LuTaS4 (space group P2/m, no. 10)
functional: r²SCAN+D3(BJ)
unit cell volume: 132.9 Å³
number of formula units Z: 1

InGaAs2 (space group C2)
functional: PBE
unit cell volume: 638.2 Å³
number of formula units Z: 6

CrPd4CuGa2 (space group P4/mmm)
functional: r2SCAN
unit cell volume (8 atoms): 113.4 Å³

V2RhC (space group R-3m, no. 166)
functional: LDA
unit cell volume (hexagonal axes): 132.2 Å³
number of atoms in the cell: 12
volume per atom: 11.01 Å³

Rb2UPuSe4 (space group P2/m, no. 10)
functional: r²SCAN+rVV10
unit cell volume: 254.9 Å³
number of atoms in the cell: 8

LaRu2 (space group P6/mmm, no. 191)
functional: MACE-MPA-0 (machine-learned potential)
unit cell volume: 67.06 Å³
number of formula units Z: 1
volume per atom: 22.35 Å³

Sn2P2O7 (space group Fdd2, no. 43)
functional: r2SCAN
unit cell volume: 1548 Å³
number of atoms in the cell: 88

C18H16Cl2N4O2Se2 (space group P-1, no. 2)
functional: HSE06+D3
unit cell volume: 503.0 Å³
number of formula units Z: 1
volume per atom: 11.43 Å³